First-principles data

| formula | symmetry | system | theory | remark | result |
|---|---|---|---|---|---|
| α-Al2O3 | R-3c | interstitial Cu | r²SCAN | the host may rearrange around Cu_i(-1) | metastable acceptor ionization energy (0/-1) 5.92 eV |
| wurtzite ZnO | P63mc, #186 | nearest-neighbor Na_Zn–S_O pair | HSE | Na_Zn–S_O(+5) can rearrange into a lower defect; the host may rearrange around Na_Zn–S_O(+5); Na_Zn–S_O(+5) may not be converged | metastable (+5/+4) charge transition level above the VBM 1.05 eV; metastable (+5/+4) charge transition level below the CBM 1.48 eV |
| monoclinic ZrO2 | P21/c | Sr on Zr's site | PBE0 | - | metastable (-1/-2) charge transition level above the VBM 1.43 eV |
| cubic Sc2O3 | - | nearest-neighbor V_O–H_i pair | HSE | - | metastable (+3/+2) charge transition level above the VBM 3.27 eV; metastable (+3/+2) charge transition level below the CBM 2.43 eV |
| zinc-blende GaAs | F-43m | Se on As's site next to Si on Ga's site | HSE | - | metastable (+2/+1) charge transition level above the VBM 1.14 eV; metastable (+2/+1) charge transition level below the CBM 0.21 eV; metastable (+1/0) charge transition level above the VBM 1.02 eV; metastable donor ionization energy (+1/0) 0.33 eV |
| ferroelectric orthorhombic HfO2 | - | nearest-neighbor Si_Hf–V_Hf pair | HSE | the host may rearrange around Si_Hf–v_Hf(-2) | metastable (-1/-2) charge transition level above the VBM 1.74 eV; metastable (-1/-2) charge transition level below the CBM 4.34 eV; metastable (-2/-3) charge transition level above the VBM 2.19 eV; metastable (-2/-3) charge transition level below the CBM 3.90 eV |
| wurtzite GaN | P63mc | Mg on Ga's site next to P on N's site | HSE | Mg_Ga–P_N can rearrange into a lower defect | metastable (+2/+1) charge transition level above the VBM 0.46 eV; metastable (+2/+1) charge transition level below the CBM 2.74 eV; metastable (+1/0) charge transition level above the VBM 0.15 eV; metastable donor ionization energy (+1/0) 3.05 eV |
| beta-Si3N4 | P63/m | Ge on Si's site next to O on N's site | HSE | the host may rearrange around Ge_Si–O_N(-3); some electrons of Ge_Si–O_N(-3) may be the host's own | metastable (-2/-3) charge transition level above the VBM 5.31 eV; metastable (-2/-3) charge transition level below the CBM 0.46 eV |
| InGaZnO4 | P2/m | vacancy of Zn next to interstitial H, an ordered alloy | r²SCAN | the host may rearrange around v_Zn–H_i(+1) | metastable (+1/0) charge transition level above the VBM -0.51 eV |